{"compound": "hexagonal CsBrF2", "space_group": "P6_3/mmc", "method": "r2SCAN meta-GGA", "volume of the unit cell (Z = 2) [Å³]": 248.3}
{"compound": "monoclinic Cd8S5Se3", "space_group": "Pm", "method": "DFT-LDA", "volume of the conventional unit cell [Å³]": 403.7, "number of formula units Z": 1, "volume per atom [Å³]": 25.23}
{"compound": "GeSi8C", "space_group": "R3m", "method": "GFN1-xTB (tight binding)", "unit-cell volume (hexagonal axes, Z = 3) [Å³]": 598.9}
{"compound": "monoclinic calcium thiocyanate (Ca(SCN)2)", "space_group": "C2/c", "method": "r2SCAN+rVV10", "unit cell volume (28 atoms) [Å³]": 471.2}
{"compound": "rhombohedral RbPb2IO6", "space_group": "R3", "method": "r2SCAN+rVV10", "volume of the unit cell (hexagonal axes) [Å³]": 474.6, "number of formula units Z": 3}
{"compound": "tetragonal IrCo2GeSi2", "space_group": "P4mm", "method": "r2SCAN meta-GGA", "unit cell volume [Å³]": 71.30, "number of formula units Z": 1, "volume per atom [Å³]": 11.88}
{"compound": "TiV4Cr", "space_group": "F-43m", "method": "HSEsol", "cell volume V (24 atoms) [Å³]": 316.0}
{"compound": "tetragonal Ta5WCr4", "space_group": "P4/mmm", "method": "GAM", "cell volume V [Å³]": 153.0, "number of atoms in the cell": 10, "volume per atom [Å³]": 15.30}
{"compound": "Cs7(CN)Br6", "space_group": "R3", "method": "r2SCAN meta-GGA", "cell volume V (hexagonal axes, Z = 3) [Å³]": 1693}
{"compound": "tetragonal SrPbHf2O6", "space_group": "I-42m", "method": "MACE-MPA-0 (machine-learned potential)", "unit cell volume [Å³]": 281.8, "number of formula units Z": 2, "volume per atom [Å³]": 14.09}
{"compound": "W3GeSi5", "space_group": "Fmm2", "method": "MACE-MPA-0 (machine-learned potential)", "cell volume V [Å³]": 495.8, "number of atoms in the cell": 36}
{"compound": "rhombohedral Ce3Y4O12", "space_group": "R3", "method": "r2SCAN meta-GGA", "unit-cell volume (hexagonal axes, 57 atoms) [Å³]": 821.4}
{"compound": "TiSi2O6", "space_group": "P-31m", "method": "r2SCAN meta-GGA", "unit cell volume [Å³]": 77.48, "number of atoms in the cell": 9}
{"compound": "tetragonal Ru2PtAgAl", "space_group": "I4mm", "method": "MS2", "unit cell volume (Z = 2) [Å³]": 143.2, "volume per atom [Å³]": 14.32}
{"compound": "rhombohedral SbAlSe2Te", "space_group": "R3m", "method": "DFT-LDA", "unit-cell volume (hexagonal axes) [Å³]": 374.5, "number of formula units Z": 3, "volume per atom [Å³]": 24.97}
{"compound": "rhombohedral NbRu3SnSb3", "space_group": "R3", "method": "r2SCAN+rVV10", "unit cell volume (hexagonal axes) [Å³]": 435.4, "number of formula units Z": 3}